Calculated properties

Calculations on K3BaCe2O6 (C2/m) with r2SCAN+U yield a K 3p electron count per atom (filled states) of 5.9, an occupied K 3p band center relative to the Fermi level of -14.73 eV, a Ba 5p electron count per atom (filled states) of 5.8, an occupied Ba 5p band center relative to the Fermi level of -12.67 eV, a Ce 5d electron count per atom (filled states) of 1.4 and an occupied Ce 5d band center relative to the Fermi level of -3.89 eV.
Calculations on YHf2Ga2 (P4/mbm) with DFT (r2SCAN) yield a Ga 4p electron count per atom (filled states) of 2.4 and an occupied Ga 4p band center relative to the Fermi level of -2.43 eV.
With DFT (r2SCAN), we obtain for Fe2SbAs3 (Pm) a Fe 3d electron count per atom (filled states) of 6.9, an occupied Fe 3d band center relative to the Fermi level of -2.05 eV, a Sb 5s electron count per atom (filled states) of 1.7, an occupied Sb 5s band center relative to the Fermi level of -9.41 eV, a Sb 5p electron count per atom (filled states) of 3.2 and an occupied Sb 5p band center relative to the Fermi level of -3.46 eV.
Calculations on ZrV2Ni4As4 (Pm) with DFT (r2SCAN) yield an As 4s electron count per atom (filled states) of 1.6, an occupied As 4s band center relative to the Fermi level of -12.27 eV, an As 4p electron count per atom (filled states) of 3.8 and an occupied As 4p band center relative to the Fermi level of -4.51 eV.